Simulation summary

* La6Al2GeS14 (P3, trigonal), at 600 K: r2SCAN cutoff frequency for 50% of the phonon heat transport in 100 nm grains 37 cm-1, cutoff frequency for 90% of the phonon heat transport in 100 nm grains 74 cm-1
* SrHI (P4/nmm, tetragonal), at 300 K: r2SCAN+rVV10 cutoff frequency for 50% of the phonon heat transport in 100 nm grains 56 cm-1, cutoff frequency for 90% of the phonon heat transport in 100 nm grains 106 cm-1
* ZnInCrSe4 (Imma), at 600 K: r2SCAN cutoff frequency for 50% of the phonon heat transport in 100 nm grains 43 cm-1, cutoff frequency for 90% of the phonon heat transport in 100 nm grains 130 cm-1
* MgHgO2 (R-3m), at 300 K: r2SCAN cutoff frequency for 50% of the phonon heat transport in 100 nm grains 110 cm-1, cutoff frequency for 90% of the phonon heat transport in 100 nm grains 270 cm-1
* Sr2PbO4 (Pbam, orthorhombic), at 600 K: r2SCAN cutoff frequency for 50% of the phonon heat transport in 100 nm grains 68 cm-1, cutoff frequency for 90% of the phonon heat transport in 100 nm grains 176 cm-1
* LaRhO3 (Pnma, orthorhombic), at 600 K: r2SCAN cutoff frequency for 50% of the phonon heat transport in 100 nm grains 75 cm-1, cutoff frequency for 90% of the phonon heat transport in 100 nm grains 236 cm-1
* Cu2ZnSiSe4 (Pmn21), at 600 K: r2SCAN cutoff frequency for 50% of the phonon heat transport in 100 nm grains 39 cm-1, cutoff frequency for 90% of the phonon heat transport in 100 nm grains 83 cm-1
* La6CrGe2S14 (P1, triclinic), at 300 K: r2SCAN cutoff frequency for 50% of the phonon heat transport in 100 nm grains 39 cm-1, cutoff frequency for 90% of the phonon heat transport in 100 nm grains 90 cm-1
* Cu2MgSnTe4 (I-42m, tetragonal), at 300 K: r2SCAN+rVV10 cutoff frequency for 50% of the phonon heat transport in 100 nm grains 40 cm-1, cutoff frequency for 90% of the phonon heat transport in 100 nm grains 84 cm-1
* ZnBeTe2 (I-42d, tetragonal), at 300 K: r2SCAN+rVV10 cutoff frequency for 50% of the phonon heat transport in 100 nm grains 62 cm-1, cutoff frequency for 90% of the phonon heat transport in 100 nm grains 123 cm-1
* Ge2TeS2 (Cc, monoclinic), at 600 K: r2SCAN+rVV10 cutoff frequency for 50% of the phonon heat transport in 100 nm grains 23 cm-1, cutoff frequency for 90% of the phonon heat transport in 100 nm grains 108 cm-1
* LiV(PO4)F (P-1), at 300 K: r2SCAN+U cutoff frequency for 50% of the phonon heat transport in 100 nm grains 90 cm-1, cutoff frequency for 90% of the phonon heat transport in 100 nm grains 322 cm-1
* ErSF (P4/nmm, tetragonal), at 300 K: r2SCAN cutoff frequency for 50% of the phonon heat transport in 100 nm grains 84 cm-1, cutoff frequency for 90% of the phonon heat transport in 100 nm grains 259 cm-1
* SrGa2Se4 (Cccm, orthorhombic), at 300 K: r2SCAN+rVV10 cutoff frequency for 50% of the phonon heat transport in 100 nm grains 49 cm-1, cutoff frequency for 90% of the phonon heat transport in 100 nm grains 143 cm-1
* kappa-phase Zr9Mo4O3, at 600 K: r2SCAN cutoff frequency for 50% of the phonon heat transport in 100 nm grains 80 cm-1, cutoff frequency for 90% of the phonon heat transport in 100 nm grains 149 cm-1
* CsVP2S7 (C2, monoclinic), at 300 K: r2SCAN cutoff frequency for 50% of the phonon heat transport in 100 nm grains 54 cm-1, cutoff frequency for 90% of the phonon heat transport in 100 nm grains 255 cm-1